First-principles data

We ran PET-OMAD-S (machine-learned potential) on CaSnSe2 [P4/mmm, no. 123] (remark: doubtful: the cell and its end members may not have kept one structure) and found that its energy relative to the composition-weighted average of SnSe and CaSe in their Fm-3m forms is 0.506 meV per atom.